DFT results

triclinic Na2BaCuF8 (P-1) by DFT-r2SCAN → EFG tensor eigenvalue Vzz for Na 0.99 ×10²¹ V/m², asymmetry parameter of the electric field gradient at Na 0.57, magnitude of the Na quadrupole coupling constant 2.48 MHz, max. NQR freq. (Na) 1.30 MHz, EFG tensor eigenvalue Vzz for Ba -9.67 ×10²¹ V/m², asymmetry parameter of the electric field gradient at Ba 0.38
tetragonal Hf3Sn (I4/mmm) by DFT-r2SCAN → EFG tensor eigenvalue Vzz for Sn 1.69 ×10²¹ V/m², asymmetry parameter of the electric field gradient at Sn 0.00
rhombohedral NaGeP (R3m) by r2SCAN with spin–orbit coupling → r2SCAN+SOC band gap 0.88 eV
orthorhombic Sc7Sn3C2 (Cmmm) by DFT-r2SCAN → shear modulus of elasticity 53.2 GPa, modulus of elasticity 133 GPa, Poisson ratio 0.25, theoretical density 4.97 g/cm³, bulk modulus −V(∂P/∂V) 88.2 GPa
Y2SnGe (Amm2), 1 + 1 superlattice by DFT-r2SCAN → atomic volume 25.2 Å³/atom
NiAu6Zn (P4/mmm) by DFT-r2SCAN → average imaginary part of the interband relative permittivity (800–2500 nm) 30
tetragonal TaNbRuRh (I-4m2) by DFT-r2SCAN → number of 4d electrons per rhodium atom in filled states 8.2, band center ε_4d − EF of occupied Rh states -3.21 eV
tetragonal La2Ni3AlSi4 (P-4m2) by DFT-r2SCAN → ρλ along the worst axis 46.9 ×10⁻¹⁶ Ω m²